Computed values

compound & space group & case & theory & result \\
\hline
AlSbO4 & Cmmm & - & r2SCAN shifted to the HSE06 gap & refractive index n along [100] at λ = 589 nm 1.91; refractive index at 589 nm for light polarized along b 1.84; RI at 589 nm (along c) 1.92 \\
IrPS & P213 & As_S, at the allowed chemical potentials that minimize its formation energy & r2SCAN with HSE06 band edges & formation energy with the Fermi level at midgap 0.60 eV \\
Sc4MnZn3 & P4/mmm & - & DFT (r2SCAN) & plasma frequency ω_p 3.86 eV; root mean square (RMS) electron velocity on the Fermi surface 3.43 ×10⁵ m/s; ρ·λ 13.0 ×10⁻¹⁶ Ω m²; smallest principal plasma frequency 3.20 eV; maximum plasma frequency 4.16 eV; ρλ along the most favorable axis 11.1 ×10⁻¹⁶ Ω m² \\
low-temperature GeS2 & Fdd2 & - & r2SCAN and r2SCAN+rVV10 & max. polar LO freq. 442 cm^-1 \\